DFT results

rock-salt BaO was studied in PBEsol, where its conduction-band effective mass equals 0.49 m0. As measured, BaO (phase not stated) has an electron mass of 0.59 m_e (600 K, Hall mobility).
HgZn5S3Se3 [P3m1] was studied in PBEsol, where its conduction-band effective mass equals 0.10 m0.